DFT results

Q: What does HSE06 give for Ca8LiPd3 in P422?
A: The volume of the unit cell (12 atoms) is 357.2 Å³ and the volume per atom is 29.77 Å³.

Q: What does GGA-PBEsol give for Ga2AlP2As in P3m1?
A: The cell volume V is 126.2 Å³ and the number of atoms in the cell is 6.

Task: estimate the r²SCAN result for Pd5PbAs in P4/mmm.
Answer: cell volume V 117.8 Å³ and number of formula units Z 1

Q: What does GGA-PBE give for MgTlH3 in Pm-3m?
A: The unit cell volume is 65.88 Å³ and the number of formula units Z is 1.

Task: estimate the GGA-PBEsol result for ordered Sc0.25Al0.75N in Cm.
Answer: unit-cell volume 181.5 Å³, number of atoms in the cell 16 and volume per atom 11.34 Å³

Task: estimate the GFN1-xTB (tight binding) result for PbSi11 in P3m1.
Answer: unit cell volume (12 atoms) 280.3 Å³ and volume per atom 23.36 Å³

Task: estimate the GGA-PBE result for Dy4NiGa12 in Im-3m.
Answer: unit cell volume (34 atoms) 633.4 Å³

Q: What does r²SCAN+D4 give for KCu4AsS4 in P21?
A: The cell volume (Z = 2) is 379.6 Å³.

Task: estimate the SevenNet-0+D3(BJ) (machine-learned potential) result for Ba3Ti2O7 in I4/mmm.
Answer: cell volume (Z = 2) 344.6 Å³

Q: What does r²SCAN give for HoPd2In7 in I4/mmm?
A: The unit-cell volume is 454.0 Å³ and the number of atoms in the cell is 20.

Task: estimate the SevenNet-0 (machine-learned potential) result for KBaAs in P-62m.
Answer: unit-cell volume 329.0 Å³, number of atoms in the cell 9 and volume per atom 36.56 Å³

Q: What does GGA-PBEsol give for Nb5In in P4/mmm?
A: The volume of the conventional unit cell is 108.5 Å³, the number of atoms in the cell is 6 and the volume per atom is 18.08 Å³.

Task: estimate the r²SCAN result for Ca2FeAlPO3 in P4/nmm.
Answer: unit cell volume (16 atoms) 204.8 Å³

Q: What does GGA-PBEsol give for ScSbGe2Te2 in P4mm?
A: The volume of the unit cell is 138.9 Å³ and the number of formula units Z is 1.

Task: estimate the r²SCAN result for ordered TaSi0.5Ge0.5 in P2/m.
Answer: volume of the unit cell 64.80 Å³, number of atoms in the cell 4 and volume per atom 16.20 Å³

Q: What does r²SCAN give for ZnBe3Mo4N8 in Pm?
A: The unit cell volume is 147.5 Å³ and the number of atoms in the cell is 16.

Q: What does r²SCAN give for WNiRu in P21/m?
A: The unit cell volume is 159.2 Å³, the number of formula units Z is 4 and the volume per atom is 13.27 Å³.

Q: What does CHGNet 0.3.0 (machine-learned potential) give for NaCl-type CdTe?
A: The volume of the conventional unit cell is 231.4 Å³, the number of formula units Z is 4 and the volume per atom is 28.92 Å³.

Q: What does GGA-PBEsol give for Na2AuCoO4 in Cm (remark: doubtful: it relaxed to a cell whose proportions differ from the given one's by over 8%)?
A: The cell volume (16 atoms) is 223.9 Å³ and the volume per atom is 13.99 Å³.

Task: estimate the r²SCAN+rVV10 result for Ba2NiAuAs2 in P-6m2.
Answer: unit cell volume 153.2 Å³ and number of atoms in the cell 6

Q: What does GGA-PBEsol give for La4AgAuSn4 in Cm?
A: The volume of the unit cell is 545.7 Å³ and the number of formula units Z is 2.

Q: What does HSE06+D3(BJ) give for HfPt2Se5Te in Cm?
A: The unit cell volume is 404.9 Å³ and the number of formula units Z is 2.

Q: What does r²SCAN give for Ba2AgInP2H2 in Pmna?
A: The conventional cell volume is 706.6 Å³ and the number of formula units Z is 4.

Task: estimate the HSE06 result for Fe2Sb3 in R-3c (remark: doubtful).
Answer: volume of the conventional unit cell (hexagonal axes) 666.0 Å³ and number of atoms in the cell 30

Q: What does r²SCAN give for cubic RbMgF3?
A: The volume of the conventional unit cell (5 atoms) is 66.46 Å³.

Task: estimate the BEEF-vdW result for Na2BrI in R-3m.
Answer: volume of the unit cell (hexagonal axes) 372.2 Å³ and number of formula units Z 3

Q: What does AM05 give for RuCu in Amm2?
A: The volume of the unit cell is 148.9 Å³ and the number of atoms in the cell is 12.

Task: estimate the r²SCAN result for MgPd3In2 in P-3m1.
Answer: cell volume (Z = 1) 101.3 Å³

Task: estimate the GGA-PBE result for YInGa2Al2N6 in Cm.
Answer: unit cell volume (24 atoms) 317.4 Å³

Task: estimate the r²SCAN result for Er2CuB4O10 in P21/c.
Answer: unit-cell volume 302.9 Å³ and number of formula units Z 2

Task: estimate the r²SCAN+rVV10 result for Nb2O5 in P2/m.
Answer: unit-cell volume 96.18 Å³, number of atoms in the cell 7 and volume per atom 13.74 Å³

Q: What does MACE-MPA-0 (machine-learned potential) give for CaWO4 in I41/amd?
A: The unit cell volume is 380.0 Å³ and the number of atoms in the cell is 24.